We ran DFT-r2SCAN on Y2AuSi2 (space group C2/m) and found that its net μ_spin (SOC) is 0.65 μB per formula unit. When MgLi2SiS4 (space group I-42m, No. 121) is calculated with DFT-r2SCAN, the strong-absorption onset (α = 10 μm⁻¹) is 4.721 eV, the reflectivity at 589 nm is 13.43 %, the index of refraction n for 589 nm light is 2.157, the optical constant k at λ = 589 nm is 0.000, the index of refraction n for 193 nm light is 2.578 and the optical constant k at λ = 193 nm is 1.284. We ran DFT-r2SCAN on La3PdPt2Sn3 (space group P-62m, No. 189) and found that its real part of the dielectric constant at a wavelength of 633 nm is -2.5 and its imaginary part of the dielectric function at 633 nm is 21. When KNaPrNbO5 (space group P4/nmm) (at 300 K) is calculated with DFT-r2SCAN, the lattice thermal conductivity κL in the a direction is 3.4 W/mK, the lattice thermal conductivity κl in the b direction is 3.4 W/mK and the κph ∥ c is 2.2 W/mK. We ran r2SCAN+rVV10 with HSE06 band edges on an oxygen atom occupying a bromine lattice site (O(Br)) in zinc dibromide (ZnBr2) (space group I4_1/acd, No. 142) (Wyckoff position 16d at (0, 0.25, 0.0)) and found that its 300 K emission peak width (FWHM) for capture of a CBM electron by the 0 charge state is 0.44 eV. When Sr2Ir2Ga (space group C2/c, No. 15) is calculated with DFT-r2SCAN, the Sr 4d partial density of states at the Fermi level per eV per Sr atom is 0.20, the Ir 5d partial density of states at the Fermi level per eV per Ir atom is 0.52, the Ga 4s partial density of states at the Fermi level per eV per Ga atom is 0.050 and the Ga 4p partial density of states at the Fermi level per eV per Ga atom is 0.46. We ran r2SCAN+U+rVV10 shifted to the HSE06 gap on Mo3SeBr7 (space group P3m1) and found that its long-wavelength refractive index is 2.25, its ion-clamped dielectric constant is 5.08, its index of refraction n for 589 nm light is 2.40, its static electronic birefringence is 0.109, its optical birefringence at 589 nm is 0.135 and its direct absorption edge (α = 1 μm⁻¹) is 2.73 eV. When TaNi6In (space group P4/mmm, No. 123) is calculated with DFT-r2SCAN, the reflectivity for light of wavelength 450 nm is 57 %, the reflectivity for light of wavelength 550 nm is 61 %, the reflectivity for light of wavelength 633 nm is 68 % and the reflectivity for light of wavelength 650 nm is 69 %.